First-principles data

Compound; Space group; Method; Remark; Result
zinc-blende SiGe; F-43m; DFT (LDA); -; "conventional cell volume (8 atoms) 168.5 Å³; volume per atom 21.07 Å³"
cubic MoSTe; F-43m; DFT (r2SCAN); -; "unit cell volume 1092 Å³; number of formula units Z 16"
triclinic KZn₂(HPO₄)(PO₄); P-1; DFT (r2SCAN); -; "volume of the conventional unit cell 399.3 Å³; number of formula units Z 2; volume per atom 14.26 Å³"
monoclinic Am(IO₃)₃; P2₁/c; DFT (r2SCAN); -; "unit cell volume 835.1 Å³; number of atoms in the cell 52; volume per atom 16.06 Å³"
Ti6InGaO2; Amm2; DFT (r2SCAN); -; "unit-cell volume 284.1 Å³; number of formula units Z 2"
orthorhombic TaTiSi₂; Cmmm; DFT (r2SCAN); -; "conventional cell volume (8 atoms) 121.1 Å³; volume per atom 15.14 Å³"
trigonal RbKZn₂As₂; P-3m1; DFT (LDA); -; "conventional cell volume 151.1 Å³; number of formula units Z 1"
orthorhombic ErH₂(BH₄); Ibam; r²SCAN+rVV10; -; "unit-cell volume 268.2 Å³; number of atoms in the cell 32"
cubic TiAu₃; Pm-3m; DFT (r2SCAN); -; "conventional cell volume (Z = 1) 70.11 Å³; volume per atom 17.53 Å³"
MnCo2Se6; C2/m; r²SCAN+rVV10; -; "unit cell volume 337.2 Å³; number of formula units Z 2; volume per atom 18.73 Å³"
Sr2ZrTiO6; Pmm2; rigid-ion Morse (force field); doubtful; "volume of the unit cell 133.2 Å³; number of formula units Z 1"
MgAlGeN3; Cc; DFT (r2SCAN); -; unit-cell volume (Z = 4) 270.7 Å³
rhombohedral Zr₂Au₃In₂; R-3m; DFT (r2SCAN); -; unit cell volume (hexagonal axes, Z = 3) 453.4 Å³
tetragonal AuAgIn₄; P4/mmm; PET-OMAD-S (machine-learned potential); -; "unit cell volume 140.3 Å³; number of formula units Z 1"
hexagonal SrHoSi₄N₇; P6₃mc; DFT (r2SCAN); -; cell volume V (26 atoms) 306.0 Å³
BaCdAgGe2; I-4m2; BEEF-vdW; -; "unit-cell volume 253.2 Å³; number of atoms in the cell 10"